DFT results

We ran r2SCAN meta-GGA on Sr4CdSi [P21/m] and found that its unit cell volume (12 atoms) is 437.9 Å³.

When Sn2RuTaO6 [Pmm2] is calculated with MACE-MPA-0 (machine-learned potential), the unit-cell volume (Z = 1) is 136.0 Å³ and the volume per atom is 13.60 Å³.

When BIn$_2$N$_4$Sc [Cm, no. 8] is calculated with DFT-LDA, the unit cell volume (16 atoms) is 195.7 Å³ and the volume per atom is 12.23 Å³.

When Sn2NbSiS6 [P-1] is calculated with r²SCAN+rVV10, the cell volume (80 atoms) is 1854 Å³ and the volume per atom is 23.17 Å³.